Compound & Space group & Method & Result \\
\hline
cubic Pb7 Sn1 Te8 & Fm-3m & r2SCAN meta-GGA & band edge's slope at 300 K (valence edge at a fixed lattice) -0.08 meV/K; band edge's zero point shift (valence edge at a fixed lattice) 7 meV; band edge's shift at 300 K (valence edge at a fixed lattice) -15 meV \\
cubic Ba2 Hf1 O6 Pd1 & Fm-3m & r2SCAN meta-GGA & band edge's slope at 300 K (conduction edge at a fixed lattice) -0.20 meV/K; band edge's zero point shift (conduction edge at a fixed lattice) -194 meV; band edge's shift at 300 K (conduction edge at a fixed lattice) -219 meV \\